DFT results

[r2SCAN+U] InTiO3 in P63/mmc: volumetric mass density = 5.81 g/cm³, energy relative to the most stable decomposition products = 174 meV atom⁻¹, density of states at the Fermi level = 0.40 per eV per atom